Computed values

When a (1 1 0)-oriented G-phase Ti6Ni16Si7 surface is calculated with r²SCAN, the ΔE_F* (r2SCAN) is -2.247 eV.